formula & space group & system & theory & remark & result \\
\hline
trigonal K2 Sb2 Se6 Sn1 & P-3 & - & r²SCAN+rVV10 & - & volume 30.3 Å³/atom \\
tetragonal Ga2 In1 N4 Sc1 & P4/mmm & - & AM05 & doubtful: it includes the strain energy of another functional's geometry & formation energy -0.35 eV/atom \\
Zr(0001)/single-layer MoSSe (S side down) & - & - & r²SCAN+rVV10 & the sheet didn't stay whole & unrelaxed work of separation 3.26 J/m²; spacing 1.75 Å; work function of the contact 4.38 eV; change of vacuum level on adding the sheet -0.130 eV \\
C18H17FO4 & P-1 & - & r²SCAN+rVV10 & - & field gradient Vzz (F) 27.0 ×10²¹ V/m²; field gradient's asymmetry (F) 0.20 \\
Cs3K2CuP2 & R-3m & - & r²SCAN+rVV10 & - & computed least direct gap 1.56 eV \\
cubic Ag1 F6 P1 & Fm-3m & n-type conduction & r²SCAN+SOC & - & highest power factor over relaxation time (300 K) 3.4 ×10¹⁰ W/(m K² s); highest power factor over relaxation time (600 K) 9.4 ×10¹⁰ W/(m K² s); highest power factor over relaxation time (900 K) 17 ×10¹⁰ W/(m K² s) \\
amorphous Al-La-O-N (cation ratio Al:La = 73:27, N/(N+O) = 0.17) & - & - & r²SCAN+rVV10 & a learned potential made the glass & density 4.25 g/cm³ \\
TiTa3C4 & Pm-3m & - & DFT (r2SCAN) & - & states at Fermi level with spin-orbit coupling 0.29 per eV per atom; cohesive energy with spin-orbit coupling 8.01 eV/atom \\